Computed values

formula & symmetry & method & remark & result \\
\hline
Al$_{2}$CaSe$_{2}$Te$_{2}$ & Cccm & r2SCAN meta-GGA & - & cell volume 816.3 Å³; number of atoms in the cell 28 \\
BiNiO3 & R3 & HSE06 hybrid DFT & - & unit cell volume (hexagonal axes, Z = 6) 344.1 Å³ \\
WNb$_{5}$ & Cmmm & r2SCAN meta-GGA & - & volume of the unit cell 211.3 Å³; number of atoms in the cell 12 \\
Cs2Ba8Te9 & R-3m & r2SCAN+rVV10 & - & volume of the unit cell (hexagonal axes) 2539 Å³; number of formula units Z 3; volume per atom 44.55 Å³ \\
γ′-Co$_{3}$Ti & - & DFT (PBEsol) & doubtful: the cell isn't fully relaxed & unit-cell volume 44.56 Å³; number of formula units Z 1 \\
GeGaSbTe$_{4}$ & R3m & rVV10 & - & cell volume V (hexagonal axes) 632.1 Å³; number of atoms in the cell 21 \\
W$_{13}$Cu$_{3}$ & Amm2 & EAM (force field) & - & cell volume V 495.3 Å³; number of formula units Z 2; volume per atom 15.48 Å³ \\
BiCaSe$_{3}$ & C2/m & DFT-LDA & - & cell volume V (20 atoms) 591.7 Å³ \\